Calculated properties

MnFe2Co3Si6 (C2/m) / PBEsol+DMFT / electronic specific-heat coefficient γ: 35.50 mJ/(mol K²)
orthorhombic RuMgO₄ (Pnc2), +1.6% biaxial strain in the (001) plane / PBEsol+DMFT / electronic specific-heat coefficient γ: 10.656 mJ/(mol K²)
tetragonal Sn₂Co₂Ba (I4/mmm) / PBEsol+DMFT / electronic specific-heat coefficient γ: 31.120 mJ/(mol K²)
trigonal AlNiPdHf (P3̄m1) / PBEsol+DMFT / electronic specific-heat coefficient γ: 6.016 mJ/(mol K²)
(100) tetragonal RhFeBaP₂ surface (I4̄m2), 7.7 Å film / PBEsol+DMFT (remark: doubtful: the result may have an error that comes from the set-up or the analysis) / electronic specific-heat coefficient γ: 29.940 mJ/(mol K²)
TiFe4Au (F-43m) / PBEsol+DMFT / electronic specific-heat coefficient γ: 182.70 mJ/(mol K²)
tetragonal PtRuFe (I4mm) / PBEsol+DMFT (remark: not the ground state) / electronic specific-heat coefficient γ: 18.288 mJ/(mol K²)
orthorhombic Co₅Cu (Cmmm), +1.5% biaxial strain in the (100) plane / PBEsol+DMFT / electronic specific-heat coefficient γ: 173.28 mJ/(mol K²)
tetragonal AuCuCa₂O₄ (P4/mmm) / PBEsol+DMFT / electronic specific-heat coefficient γ: 3.640 mJ/(mol K²)
tetragonal In₂ZnNb₃ (P4/mmm) / PBEsol+DMFT / electronic specific-heat coefficient γ: 7.260 mJ/(mol K²)
tetragonal NiZrSi (I4/mmm) / PBEsol+DMFT / electronic specific-heat coefficient γ: 6.303 mJ/(mol K²)
rhombohedral Ni₉ScY₂ (R3̄m) / PBEsol+DMFT / electronic specific-heat coefficient γ: 44.53 mJ/(mol K²)
MoIr3 (P63/mmc) / PBEsol+DMFT / electronic specific-heat coefficient γ: 6.944 mJ/(mol K²)
monoclinic NiPd₂Si₄ (C2/m), -0.8% uniaxial strain along [100] / PBEsol+DMFT / electronic specific-heat coefficient γ: 5.600 mJ/(mol K²)
Cr3Ru7 (C2/m) / PBEsol+DMFT / electronic specific-heat coefficient γ: 40.82 mJ/(mol K²)
In5Ni (P4/mmm) / PBEsol+DMFT / electronic specific-heat coefficient γ: 8.100 mJ/(mol K²)
tetragonal NiLaAs (I4₁md) / PBEsol+DMFT / electronic specific-heat coefficient γ: 5.061 mJ/(mol K²)
orthorhombic NiCo₃Fe (Pmm2) / PBEsol+DMFT (remark: not the ground state) / electronic specific-heat coefficient γ: 61.40 mJ/(mol K²)
trigonal RuV₂ (P3̄m1) / PBEsol+DMFT / electronic specific-heat coefficient γ: 6.150 mJ/(mol K²)
Ti2NiAl8 (P4/mmm), on the lattice of Zr2NiAl8 / PBEsol+DMFT / electronic specific-heat coefficient γ: 17.45 mJ/(mol K²)
orthorhombic Mn₂B₂Si (Cmmm) / PBEsol+DMFT / electronic specific-heat coefficient γ: 8.615 mJ/(mol K²)
PtMo2Se4Te2 (P3m1) / PBEsol+DMFT / electronic specific-heat coefficient γ: 8.172 mJ/(mol K²)
(0001) hexagonal CoRu₃ surface (P6₃/mmc), 4.2 Å film / PBEsol+DMFT / electronic specific-heat coefficient γ: 21.744 mJ/(mol K²)
hexagonal AlCr₂MoC₂ (P6₃/mmc) / PBEsol+DMFT / electronic specific-heat coefficient γ: 26.922 mJ/(mol K²)
IrRhAl6 (C2/m) / PBEsol+DMFT / electronic specific-heat coefficient γ: 4.160 mJ/(mol K²)
monoclinic Ni₂VTe₆ (C2/m), at 6 GPa / PBEsol+DMFT / electronic specific-heat coefficient γ: 44.019 mJ/(mol K²)
tetragonal AlGa₂Ti (I4̄m2), on the lattice of ZrGa2Al / PBEsol+DMFT / electronic specific-heat coefficient γ: 4.168 mJ/(mol K²)
(100) tetragonal TiZr₂Si₂ surface (P4/mbm), 6.8 Å film / PBEsol+DMFT / electronic specific-heat coefficient γ: 22.115 mJ/(mol K²)
monoclinic Co₈Ti (C2/m) / PBEsol+DMFT / electronic specific-heat coefficient γ: 115.56 mJ/(mol K²)
(001) monoclinic NiPS surface (P2₁/c), 10.9 Å film / PBEsol+DMFT / electronic specific-heat coefficient γ: 4.770 mJ/(mol K²)
tetragonal NiIr (P4/mmm) / PBEsol+DMFT / electronic specific-heat coefficient γ: 5.958 mJ/(mol K²)
CrB-type niobium monoboride (NbB), -1% uniaxial strain along [100] / PBEsol+DMFT / electronic specific-heat coefficient γ: 1.296 mJ/(mol K²) [expt.: unstrained NbB (Cmcm): Sommerfeld coefficient 1.55 mJ/(mol K²)]